With Boltzmann equation in r2SCAN+rVV10, we obtain for AgAuAs2Te2 (P-1) an off-diagonal fraction κOD/κL at 300 K (BTE, r2SCAN) of 2.82 %, a r2SCAN Boltzmann-transport lattice thermal conductivity anisotropy (highest/lowest direction) at 300 K of 2.21, a smallest principal value of the lattice thermal conductivity tensor at 300 K from the Boltzmann transport equation with r²SCAN of 1.36 W/(m K), a mean phonon Γ/ω at 300 K (r2SCAN BTE) of 1.41 % and a lattice thermal conductivity (κxx + κyy + κzz)/3 at 300 K (r2SCAN, BTE) of 2.29 W/(m K).

With Boltzmann equation in r2SCAN, we obtain for In2GeS (I-42d) an off-diagonal fraction κOD/κL at 300 K (BTE, r2SCAN) of 1.53 %, a r2SCAN Boltzmann-transport lattice thermal conductivity anisotropy (highest/lowest direction) at 300 K of 1.04, a smallest principal value of the lattice thermal conductivity tensor at 300 K from the Boltzmann transport equation with r²SCAN of 7.85 W/(m K), a mean phonon Γ/ω at 300 K (r2SCAN BTE) of 1.02 % and a mean phonon thermal conductivity at 300 K calculated with the r2SCAN functional of 8.05 W/(m K).

With Boltzmann equation in r2SCAN+rVV10, we obtain for HfAsTe (Immm) an off-diagonal fraction κOD/κL at 300 K (BTE, r2SCAN) of 0.54 % and a mean phonon Γ/ω at 300 K (r2SCAN BTE) of 0.31 %.

Calculations on olivine-type Mg₂SnSe₄ with Boltzmann equation in r2SCAN+rVV10 yield an off-diagonal fraction κOD/κL at 300 K (BTE, r2SCAN) of 9.73 %, a r2SCAN Boltzmann-transport lattice thermal conductivity anisotropy (highest/lowest direction) at 300 K of 1.90, a smallest principal value of the lattice thermal conductivity tensor at 300 K from the Boltzmann transport equation with r²SCAN of 1.46 W/(m K), a mean phonon Γ/ω at 300 K (r2SCAN BTE) of 2.95 %, a lattice thermal conductivity (κxx + κyy + κzz)/3 at 300 K (r2SCAN, BTE) of 2.17 W/(m K) and a direction-averaged lattice thermal conductivity κL for 20 nm grains at 300 K from dispersion-corrected r2SCAN of 0.954 W/(m K).

With Boltzmann equation in r2SCAN+rVV10, we obtain for Hg₂ZnTe₃ (Cc) an off-diagonal fraction κOD/κL at 300 K (BTE, r2SCAN) of 16.24 %, a r2SCAN Boltzmann-transport lattice thermal conductivity anisotropy (highest/lowest direction) at 300 K of 1.33, a smallest principal value of the lattice thermal conductivity tensor at 300 K from the Boltzmann transport equation with r²SCAN of 0.51 W/(m K), a mean phonon Γ/ω at 300 K (r2SCAN BTE) of 6.25 % and a lattice thermal conductivity (κxx + κyy + κzz)/3 at 300 K (r2SCAN, BTE) of 0.61 W/(m K).

Calculations on Cu₂MgGeSeS₃ (Cm) with Boltzmann equation in r2SCAN yield an off-diagonal fraction κOD/κL at 300 K (BTE, r2SCAN) of 2.60 %, a r2SCAN Boltzmann-transport lattice thermal conductivity anisotropy (highest/lowest direction) at 300 K of 1.13, a smallest principal value of the lattice thermal conductivity tensor at 300 K from the Boltzmann transport equation with r²SCAN of 5.08 W/(m K), a mean phonon Γ/ω at 300 K (r2SCAN BTE) of 2.91 % and a mean phonon thermal conductivity at 300 K calculated with the r2SCAN functional of 5.4 W/(m K).

With Boltzmann equation in r2SCAN+rVV10, we obtain for Ba₂CdTe₃ (Pnma) an off-diagonal fraction κOD/κL at 300 K (BTE, r2SCAN) of 14.00 %, a r2SCAN Boltzmann-transport lattice thermal conductivity anisotropy (highest/lowest direction) at 300 K of 1.70, a smallest principal value of the lattice thermal conductivity tensor at 300 K from the Boltzmann transport equation with r²SCAN of 0.80 W/(m K), a mean phonon Γ/ω at 300 K (r2SCAN BTE) of 2.10 % and an isotropically averaged lattice contribution to the thermal conductivity at 300 K (vdW-corrected r2SCAN) of 1.04 W/(m K).

With Boltzmann equation in r2SCAN, we obtain for Cu₂GaBS₄ (I-4) an off-diagonal fraction κOD/κL at 300 K (BTE, r2SCAN) of 1.73 %, a r2SCAN Boltzmann-transport lattice thermal conductivity anisotropy (highest/lowest direction) at 300 K of 1.06, a lowest directional κL at 300 K (r2SCAN) of 6.70 W/(m K), a mean phonon Γ/ω at 300 K (r2SCAN BTE) of 1.94 % and a lattice thermal conductivity (κxx + κyy + κzz)/3 at 300 K (r2SCAN, BTE) of 6.87 W/(m K).

Calculations on weberite-type Y₃TaO₇ (C222₁) with Boltzmann equation in r2SCAN yield an off-diagonal fraction κOD/κL at 300 K (BTE, r2SCAN) of 26.95 %, a r2SCAN Boltzmann-transport lattice thermal conductivity anisotropy (highest/lowest direction) at 300 K of 1.49, a smallest principal value of the lattice thermal conductivity tensor at 300 K from the Boltzmann transport equation with r²SCAN of 2.12 W/(m K), a mean phonon Γ/ω at 300 K (r2SCAN BTE) of 4.24 % and a mean phonon thermal conductivity at 300 K calculated with the r2SCAN functional of 2.48 W/(m K).

Calculations on GaAlSb₂ (R3m) with Boltzmann equation in r2SCAN+rVV10 yield an off-diagonal fraction κOD/κL at 300 K (BTE, r2SCAN) of 0.13 %, a r2SCAN Boltzmann-transport lattice thermal conductivity anisotropy (highest/lowest direction) at 300 K of 1.08, a smallest principal value of the lattice thermal conductivity tensor at 300 K from the Boltzmann transport equation with r²SCAN of 38.12 W/(m K), a mean relative phonon linewidth at 300 K (dispersion-corrected r2SCAN) of 0.4 % and a lattice thermal conductivity (κxx + κyy + κzz)/3 at 300 K (r2SCAN, BTE) of 40.16 W/(m K).

With Boltzmann equation in r2SCAN, we obtain for K₂Zn₃Sn₂Sb₆ (I-4) an off-diagonal fraction κOD/κL at 300 K (BTE, r2SCAN) of 18.50 %, a r2SCAN Boltzmann-transport lattice thermal conductivity anisotropy (highest/lowest direction) at 300 K of 1.22, a smallest principal value of the lattice thermal conductivity tensor at 300 K from the Boltzmann transport equation with r²SCAN of 0.65 W/(m K), a mean phonon Γ/ω at 300 K (r2SCAN BTE) of 3.14 % and a lattice thermal conductivity (κxx + κyy + κzz)/3 at 300 K (r2SCAN, BTE) of 0.74 W/(m K).

Calculations on SrAl9ZrO15(BO3) (P63) with Boltzmann equation in r2SCAN yield an off-diagonal fraction κOD/κL at 300 K (BTE, r2SCAN) of 14.45 %, a r2SCAN Boltzmann-transport lattice thermal conductivity anisotropy (highest/lowest direction) at 300 K of 1.56, a smallest principal value of the lattice thermal conductivity tensor at 300 K from the Boltzmann transport equation with r²SCAN of 5.99 W/(m K), a r2SCAN average phonon linewidth-to-frequency ratio at 300 K of 1.1 % and a mean phonon thermal conductivity at 300 K calculated with the r2SCAN functional of 7.11 W/(m K).

Calculations on TeSe₅ (C2) with Boltzmann equation in r2SCAN+rVV10 yield an off-diagonal fraction κOD/κL at 300 K (BTE, r2SCAN) of 6.26 %, a r2SCAN Boltzmann-transport lattice thermal conductivity anisotropy (highest/lowest direction) at 300 K of 3.50, a smallest principal value of the lattice thermal conductivity tensor at 300 K from the Boltzmann transport equation with r²SCAN of 0.82 W/(m K), a mean phonon Γ/ω at 300 K (r2SCAN BTE) of 2.59 % and a lattice thermal conductivity (κxx + κyy + κzz)/3 at 300 K (r2SCAN, BTE) of 1.55 W/(m K).

Calculations on Zr3GeO8 (I-42m) with Boltzmann equation in r2SCAN yield an off-diagonal fraction κOD/κL at 300 K (BTE, r2SCAN) of 11.00 %, a r2SCAN Boltzmann-transport lattice thermal conductivity anisotropy (highest/lowest direction) at 300 K of 1.27, a smallest principal value of the lattice thermal conductivity tensor at 300 K from the Boltzmann transport equation with r²SCAN of 3.82 W/(m K), a r2SCAN average phonon linewidth-to-frequency ratio at 300 K of 2.3 % and a lattice thermal conductivity (κxx + κyy + κzz)/3 at 300 K (r2SCAN, BTE) of 4.52 W/(m K).

Calculations on CaZnTeS (R3m) with Boltzmann equation in r2SCAN yield an off-diagonal fraction κOD/κL at 300 K (BTE, r2SCAN) of 1.93 %, a r2SCAN Boltzmann-transport lattice thermal conductivity anisotropy (highest/lowest direction) at 300 K of 2.67, a smallest principal value of the lattice thermal conductivity tensor at 300 K from the Boltzmann transport equation with r²SCAN of 1.87 W/(m K), a mean phonon Γ/ω at 300 K (r2SCAN BTE) of 2.20 % and a mean phonon thermal conductivity at 300 K calculated with the r2SCAN functional of 3.96 W/(m K).

With Boltzmann equation in r2SCAN, we obtain for trigonal Mg₃As₂ an off-diagonal fraction κOD/κL at 300 K (BTE, r2SCAN) of 10.67 %, a r2SCAN Boltzmann-transport lattice thermal conductivity anisotropy (highest/lowest direction) at 300 K of 1.14, a smallest principal value of the lattice thermal conductivity tensor at 300 K from the Boltzmann transport equation with r²SCAN of 1.87 W/(m K), a mean phonon Γ/ω at 300 K (r2SCAN BTE) of 4.71 % and a mean phonon thermal conductivity at 300 K calculated with the r2SCAN functional of 1.95 W/(m K).

Calculations on SrAl₂SiO₃N₂ (P2₁2₁2₁) with Boltzmann equation in r2SCAN yield an off-diagonal fraction κOD/κL at 300 K (BTE, r2SCAN) of 23.71 %, a r2SCAN Boltzmann-transport lattice thermal conductivity anisotropy (highest/lowest direction) at 300 K of 1.37, a smallest principal value of the lattice thermal conductivity tensor at 300 K from the Boltzmann transport equation with r²SCAN of 2.28 W/(m K), a mean phonon Γ/ω at 300 K (r2SCAN BTE) of 1.82 % and a mean phonon thermal conductivity at 300 K calculated with the r2SCAN functional of 2.82 W/(m K).

With Boltzmann equation in r2SCAN+rVV10, we obtain for KMgSb (P4/nmm) an off-diagonal fraction κOD/κL at 300 K (BTE, r2SCAN) of 2.00 %, a r2SCAN Boltzmann-transport lattice thermal conductivity anisotropy (highest/lowest direction) at 300 K of 2.85, a smallest principal value of the lattice thermal conductivity tensor at 300 K from the Boltzmann transport equation with r²SCAN of 1.88 W/(m K), a mean phonon Γ/ω at 300 K (r2SCAN BTE) of 1.30 % and a lattice thermal conductivity (κxx + κyy + κzz)/3 at 300 K (r2SCAN, BTE) of 4.20 W/(m K).